Calculated properties

| Formula | Symmetry | Method | Remark | Result |
|---|---|---|---|---|
| Bi3ScO7 | C2221 | r2SCAN with spin–orbit coupling | The undoped crystal's own electrons and holes change the coefficient by 10 μV/K or more up to 10²⁰ per cm³ at 300 K, up to 10²¹ at 600 K and up to 10²¹ at 900 K, and the second set's often at heavier doping and lower temperature too. Those values, of which some even have their sign reversed, hang on the overlap, and on giving electrons and holes the same relaxation time. r2SCAN can close a real gap. HSE06 gives these bands a gap of 0.12 eV | thermopower S (undoped, c direction, 300 K) 49 μV/K; thermopower S (undoped, c direction, 600 K) 98 μV/K; thermopower S (undoped, c direction, 900 K) 115 μV/K |
| ZnInGeAs3 | Cm | r2SCAN with spin–orbit coupling | The undoped crystal's own electrons and holes change the coefficient by 10 μV/K or more up to 10¹⁹ per cm³ at 300 K, up to 10¹⁹ at 600 K and up to 10²⁰ at 900 K, and the second set's often at heavier doping and lower temperature too. Those values, of which some even have their sign reversed, hang on the gap, and on giving electrons and holes the same relaxation time. r2SCAN usually makes a gap too narrow. HSE06 gives these bands a gap of 0.25 eV | Seebeck coefficient along the maximum-conductivity direction at zero doping and T = 300 K -9 μV/K; Seebeck coefficient along the maximum-conductivity direction at zero doping and T = 600 K -37 μV/K; Seebeck coefficient along the maximum-conductivity direction at zero doping and T = 900 K -62 μV/K; undoped Seebeck coefficient along the second-best conducting direction at 300 K -87 μV/K; undoped Seebeck coefficient along the second-best conducting direction at 600 K -66 μV/K; undoped Seebeck coefficient along the second-best conducting direction at 900 K -42 μV/K |
| Hg3CdS4 | I-42m | HSE06 with spin–orbit coupling | - | thermopower S (undoped, T = 600 K) -485 μV/K; thermopower S (undoped, T = 900 K) -302 μV/K |
| bismuth telluride | C2/m | HSE06 with spin–orbit coupling | - | thermopower S (undoped, T = 300 K) -58 μV/K; thermopower S (undoped, T = 600 K) -53 μV/K; thermopower S (undoped, T = 900 K) -40 μV/K |
| Ag5InF8 | C2/m | r2SCAN with spin–orbit coupling | The undoped crystal's own electrons and holes change the coefficient by 10 μV/K or more up to 10¹⁸ per cm³ at 600 K and up to 10²⁰ at 900 K, and the second set's often at heavier doping and lower temperature too. Those values, of which some even have their sign reversed, hang on the gap, and on giving electrons and holes the same relaxation time. r2SCAN usually makes a gap too narrow. HSE06 gives these bands a gap of 2.23 eV; The holes are so heavy that they may hop rather than move in bands, which the calculation assumes | Seebeck coefficient along the maximum-conductivity direction at zero doping and T = 600 K -613 μV/K; Seebeck coefficient along the maximum-conductivity direction at zero doping and T = 900 K -429 μV/K; undoped Seebeck coefficient along the second-best conducting direction at 600 K -676 μV/K; undoped Seebeck coefficient along the second-best conducting direction at 900 K -458 μV/K; intrinsic thermopower along the third most conductive direction at 600 K -665 μV/K; intrinsic thermopower along the third most conductive direction at 900 K -451 μV/K |
| ZnInAlTe3Se | P1 | r2SCAN with spin–orbit coupling | - | Seebeck coefficient along the maximum-conductivity direction at zero doping and T = 900 K 32 μV/K; undoped Seebeck coefficient along the second-best conducting direction at 900 K -198 μV/K; intrinsic thermopower along the third most conductive direction at 900 K -316 μV/K |
| defect chalcopyrite zinc gallium telluride | - | r2SCAN with spin–orbit coupling | - | intrinsic a-axis thermopower at 600 K -131 μV/K; intrinsic a-axis thermopower at 900 K -138 μV/K; thermopower S (undoped, c direction, 600 K) -158 μV/K; thermopower S (undoped, c direction, 900 K) -84 μV/K |
| MgHg2Te3 | Cmc21 | HSE06 with spin–orbit coupling | - | thermopower S (undoped, T = 600 K) -534 μV/K; thermopower S (undoped, T = 900 K) -352 μV/K |